First-principles data

[DFT (PBEsol)] Mg6Rh2Pt (P-3m1) (remark: doubtful: two programs disagree under PBEsol): refractive index n (λ = 193 nm) = 0.930